Calculated properties

| Crystal | Symmetry | Functional | Result |
|---|---|---|---|
| Al3Cu | P4/nmm | rev-vdW-DF2 | conventional cell volume 119.9 Å³; number of atoms in the cell 8 |
| Bi4GeS8 | F-43m | r²SCAN | conventional cell volume (Z = 4) 1452 Å³ |
| Al3In3S2Te4 | Cm | rev-vdW-DF2 | conventional cell volume 745.1 Å³; number of atoms in the cell 24 |
| IrOsY | Imma | r²SCAN | conventional cell volume (Z = 4) 214.9 Å³ |
| bismuth antimonate | Cmmm | r²SCAN | conventional cell volume (12 atoms) 171.3 Å³ |
| Au2RbCsSe2 | Amm2 | PET-MAD-S 1.6 (machine-learned potential) | conventional cell volume 419.8 Å³; number of formula units Z 2 |
| Pt2IrCa3Sr3 | P-6 | r²SCAN | conventional cell volume (9 atoms) 247.6 Å³ |
| Sn4Cu4Er3 | C2/m | r²SCAN | conventional cell volume 441.8 Å³; number of atoms in the cell 22 |
| TiLaSbS6 | P21/m | r²SCAN+rVV10 | conventional cell volume (Z = 2) 409.5 Å³ |
| Co2NiSi2 | P3m1 | LDA | conventional cell volume (Z = 1) 56.47 Å³; volume per atom 11.29 Å³ |
| Ba3BiSnO4 | P1 | r²SCAN | conventional cell volume 455.0 Å³; number of formula units Z 2 |
| SnPb2Se3 | Immm | r²SCAN | conventional cell volume (12 atoms) 345.1 Å³ |
| ZnCdSe2 | P3m1 | PBEsol | conventional cell volume 100.8 Å³; number of formula units Z 1 |
| Zn3MgTe4 | Cm | PBE+D3 | conventional cell volume (16 atoms) 480.5 Å³ |
| Ag10LaBa | Pmmm | r²SCAN | conventional cell volume (12 atoms) 263.5 Å³; volume per atom 21.96 Å³ |
| MoOs3Si2 | P4/mmm | r²SCAN | conventional cell volume 80.16 Å³; number of formula units Z 1 |
| In3GaTe2Se2 | Cm | PBE+D3(BJ) | conventional cell volume 496.6 Å³; number of formula units Z 2; volume per atom 31.03 Å³ |
| AgNbN2 | R-3m | r²SCAN | conventional cell volume (hexagonal axes, 12 atoms) 151.1 Å³ |
| Pb2AsTaO6 | Pmm2 | rev-vdW-DF2 | conventional cell volume (Z = 1) 146.2 Å³; volume per atom 14.62 Å³ |
| costibite cobalt sulfoantimonide | - | r²SCAN | conventional cell volume 102.1 Å³; number of formula units Z 2 |
| InYBa2Se5 | Cmc21 | r²SCAN | conventional cell volume 1095 Å³; number of formula units Z 4; volume per atom 30.42 Å³ |
| SnZrHf2Se8 | P3m1 | vdW-DF2 | conventional cell volume 344.7 Å³; number of atoms in the cell 12 |
| P8O17 | Pm | r²SCAN | conventional cell volume (Z = 1) 333.0 Å³ |
| CuAu4Si | P4/mmm | r²SCAN+SOC | conventional cell volume 104.9 Å³; number of formula units Z 1 |